Simulation summary

formula & symmetry & theory & unit-cell volume (20 atoms) [Å³] \\
\hline
Na$_3$IrH$_6$ & No. 14 & DFT (r2SCAN) & 212.2 \\